Computed values

compound & symmetry & theory & remark & result \\
\hline
β-GaAlO3 & C2/m & PBE & - & unit-cell volume 208.4 Å³; number of atoms in the cell 20 \\
monoclinic W$_{3}$Mo$_{2}$Si$_{10}$ & C2/m, No. 12 & PET-OMAD-S (machine-learned potential) & - & conventional cell volume 400.0 Å³; number of atoms in the cell 30 \\
BAlAsBi & R3m & PBEsol & - & unit-cell volume (hexagonal axes, Z = 3) 261.8 Å³ \\
rhombohedral Mg$_{2}$LaTaO$_{6}$ & R-3, No. 148 & GAM & - & unit cell volume (hexagonal axes) 395.8 Å³; number of atoms in the cell 30 \\
cubic In$_{2}$Ge$_{2}$O$_{7}$ & Fd-3m, No. 227 & r²SCAN+rVV10 & - & cell volume V 917.0 Å³; number of formula units Z 8 \\
In3Al3AsSb5 & Pmm2 & r2SCAN & - & conventional cell volume (12 atoms) 371.8 Å³; volume per atom 30.98 Å³ \\
D022 NbAl$_{3}$ & - & PW91 & - & unit cell volume (8 atoms) 128.1 Å³ \\
tetragonal Sc$_{2}$ON & P4/nmm, No. 129 & r2SCAN & - & unit cell volume (Z = 2) 89.52 Å³; volume per atom 11.19 Å³ \\
orthorhombic MgHg$_{3}$Se$_{3}$Te & Pmm2, No. 25 & PET-OMAD-S (machine-learned potential) & - & cell volume 235.9 Å³; number of formula units Z 1 \\
InGa3Al2N6 & Pm & PBEsol & - & volume of the unit cell 140.3 Å³; number of atoms in the cell 12 \\
tetragonal Ta$_{5}$Nb$_{4}$ & I4/mmm, No. 139 & PET-MAD-S 1.6 (machine-learned potential) & - & unit cell volume 327.9 Å³; number of formula units Z 2 \\
rhombohedral Ca$_{2}$MgRhO$_{6}$ & R-3, No. 148 & PBEsol & not the ground state; doubtful & conventional cell volume (hexagonal axes) 337.8 Å³; number of formula units Z 3; volume per atom 11.26 Å³ \\
Mn5Ga2Al & P4/mmm & r2SCAN & - & unit cell volume 108.8 Å³; number of atoms in the cell 8 \\
SrIn2As2 & R-3m & PBE & - & volume of the unit cell (hexagonal axes) 440.9 Å³; number of formula units Z 3 \\
orthorhombic Na$_{2}$MgSeS & I2$_{1}$2$_{1}$2$_{1}$, No. 24 & MACE-MPA-0 (machine-learned potential) & - & cell volume (20 atoms) 545.0 Å³; volume per atom 27.25 Å³ \\
orthorhombic Pb$_{2}$SnTiO$_{6}$ & Amm2, No. 38 & SevenNet-l3i5 (machine-learned potential) & - & unit cell volume (Z = 2) 276.1 Å³; volume per atom 13.80 Å³ \\